Computed values

Ba2Fe2OSe2Br2 in I4/mmm, tetragonal was studied in DFT-r2SCAN (remark: another spin order may be lower), where its net moment per formula unit equals 7.87 μB.

MgVCo4Ga2 in P4/mmm, tetragonal was studied in LAK (remark: doubtful; another spin order may be lower), where its magnetic moment equals 1.83 μB/formula unit.

Within r2SCAN+rVV10, Fe3Co3Pt4 in P3m1, trigonal (remark: another spin order may be lower) is found to have a magnetic moment per formula unit of 15.43 μB.

CuPt-ordered Ga2AsP was studied in DFT-r2SCAN, where its total spin moment equals 0.00 μB/formula unit.

Within DFT-r2SCAN, LaBe12Si in C2/m, monoclinic is found to have a total magnetic moment per formula unit of 0.00 μB.

Ba2N2Br in C2/c, monoclinic was studied in DFT-r2SCAN (remark: the magnetic order is undecided), where its net magnetic moment equals 0.17 μB/formula unit.

Tl2BaTe2 in R-3m was studied in HSE06+D3, where its net moment per formula unit equals 0.00 μB.

Within DFT-r2SCAN, Y2Rh2Hg3Zn5 in Pm, monoclinic is found to have a net moment per formula unit of 0.00 μB.

MgPd2 in Cmcm, orthorhombic was studied in r2SCAN+rVV10, where its total magnetic moment equals 0.00 μB per formula unit.

Na2CrFeO4 in Imma, orthorhombic was studied in DFT-r2SCAN, where its total spin moment equals 0.00 μB/formula unit.

Within DFT-r2SCAN, SrLaYBiSe6 in P21/c, monoclinic is found to have a magnetic moment of 0.00 μB per formula unit.

Within DFT-HSE06, YGdAl4 in F-43m, cubic is found to have a magnetic moment of 7.71 μB/formula unit.

gadolinium(III) hydride in P-3c1, trigonal was studied in DFT-r2SCAN, where its total magnetic moment equals 0.00 μB per formula unit.

hexagonal barium vanadium trisulfide was studied in DFT-HSE06, where its total magnetic moment equals 1.00 μB per formula unit.

Ti3Bi in Cmcm, orthorhombic was studied in DFT-r2SCAN, where its total magnetic moment equals 0.00 μB per formula unit.

Within DFT-r2SCAN, europium tantalate in P2/c, monoclinic (remark: the magnetic order is undecided) is found to have a magnetic moment per formula unit of 0.00 μB.

Within DFT-r2SCAN, La2AgIn in Fm-3m, cubic (remark: the magnetic order is undecided) is found to have a magnetic moment per formula unit of 0.4 μB.

Within DFT (LDA), Co3Ni in P-6m2, hexagonal is found to have a magnetic moment of 5.35 μB/formula unit.

Within MS1, NaFeF6 in R-3, rhombohedral is found to have a total magnetic moment of 3.00 μB per formula unit.

LuInS2 in R-3m, rhombohedral was studied in r2SCAN+rVV10, where its total spin moment equals 0.00 μB/formula unit.

Within DFT-HSE06, iron(III) arsenate in P3121, trigonal is found to have a total magnetic moment per formula unit of 0.00 μB.

Within HSEsol, Eu2PBr in R-3m is found to have a total spin moment of 14.0 μB per formula unit.

Within TM, TaMnCoRh in I-4m2, tetragonal is found to have a total magnetic moment of 0.00 μB per formula unit.

B27 hafnium monoboride was studied in DFT-r2SCAN, where its magnetic moment per formula unit equals 0.00 μB.

Mn2SbBi in P-6m2, hexagonal was studied in DFT-r2SCAN, where its magnetic moment equals 7.42 μB/formula unit.

Within DFT-r2SCAN, ScAg2Al in Fm-3m, cubic is found to have a magnetic moment of 0.00 μB/formula unit.

Within r2SCAN+rVV10, AgAlGeSe4 in I-4, tetragonal is found to have a magnetic moment of 0.00 μB per formula unit.

FePtAs in P-62m was studied in WC (remark: another spin order may be lower), where its net moment equals 2.76 μB/formula unit.

Within DFT-r2SCAN, Nb3C2HS in P-3m1, trigonal is found to have a net magnetisation per formula unit of 0.00 μ_B.

Within DFT-r2SCAN, ScIn(BO3)2 in R-3, rhombohedral is found to have a net magnetic moment of 0.00 μB/formula unit.

Mn3FePt12 in P4/mmm was studied in DFT (LDA), where its total magnetic moment equals 16.55 μB/formula unit.

Within DFT-HSE06, LuZnF5 in I-4m2, tetragonal is found to have a net moment per formula unit of 0.00 μB.